Ba3InRu2O9 (P63/mmc) by r2SCAN shifted to the HSE06 gap → n⊥c (λ = 589 nm) 2.14, refractive index for 589 nm light polarised parallel to the c-axis 3.34